DFT results

- SrMo2O4 in Cmcm: r2SCAN+U total magnetic moment 0.00 μB per formula unit
- Ni9Sn in Cmmm: r2SCAN (remark: the magnetic order is undecided) total magnetic moment 5.15 μB per formula unit
- monoclinic Co1 F7 Na2 V1 in C2/m: PBE+U (remark: another spin order may be lower) total magnetic moment 3.00 μB per formula unit
- CsCl-type HfCo: PBE (remark: not the ground state; doubtful) total magnetic moment 0.94 μB per formula unit
- tetragonal As2 Co2 Mn1 in I4/mmm: r2SCAN+rVV10 total magnetic moment 0.00 μB per formula unit
- rhombohedral Br3 Sn1 in R-3: r2SCAN+rVV10 total magnetic moment 0.00 μB per formula unit
- hexagonal Fe4 Mn1 Ta1 in P-6m2: PBEsol (remark: another spin order may be lower) total magnetic moment 9.80 μB per formula unit
- orthorhombic Ga1 Na1 Zn1 in Imm2: r2SCAN total magnetic moment 0.00 μB per formula unit
- monoclinic Li2 Nd1 Pr1 Te4 in P2/m: r2SCAN (remark: 4f moments left out) total magnetic moment 0.00 μB per formula unit
- Sc2SiSe5 in Imm2: r2SCAN+rVV10 total magnetic moment 0.00 μB per formula unit
- Pb16PdZr3Ti12O48 in P4mm: r2SCANh total magnetic moment 0.00 μB per formula unit
- SrAuSnF7 in Pmmm: r2SCAN total magnetic moment 0.00 μB per formula unit